First-principles data

a (101)-oriented Nb4AlB surface (P4/mcc) (slab thickness = 7.7 Å) was studied in WC, where its E_vac − E_F equals 3.52 eV.